P21/m ZrS3(001) grown on P-3m1 ZrS2(0001) / r2SCAN+rVV10 / work of separation: 0.26 J/m² / shortest distance across: 3.38 Å / interface dipole: -0.10 eV
Ia-3 La2O3(110) grown on P-4m2 Si3Ge(112) [diamond structure (110)] / r2SCAN+rVV10 / work of separation: 1.91 J/m² / shortest distance across: 1.70 Å / interface dipole: -3.73 eV
R-3c ScBO3(10-14) on P42/mnm TiO2(100) / r2SCAN+rVV10 / work of separation: 0.979 J/m² / shortest distance across: 1.98 Å / interface dipole: -0.0443 eV
Li(110) on top of HfC(001) / r2SCAN+rVV10 / work of separation: 1.61 J/m² / work of adhesion (at most twice the metal's surface energy): 1.10 J/m² / contact angle: 0 degrees / spacing: 1.98 Å
P-3m1 MgBe2N2(0001) on P-3m1 PtS2(0001) / r2SCAN+rVV10 / work of separation: 0.393 J/m² / shortest distance across: 2.71 Å / interface dipole: -0.317 eV
P4/mcc TaTe4(100) grown on Pm-3m RuAl(100) / r2SCAN+rVV10 / work of separation: 3.28 J/m² / shortest distance across: 2.52 Å / contact potential: 0.41 eV
I4/mcm Co2B(211) grown on Fm-3m ThN(100) / r2SCAN+rVV10 / work of separation: 3.19 J/m² / shortest distance across: 2.69 Å / contact potential: 2.64 eV
TiAl(101) on top of TiO2-terminated SrTiO3(001) / r2SCAN+rVV10 (remark: this method failed a lab check: a work of adhesion's change between two substrates) / work of separation: 2.05 J/m² / work of adhesion (at most twice the metal's surface energy): 2.05 J/m² / contact angle: 90.0 degrees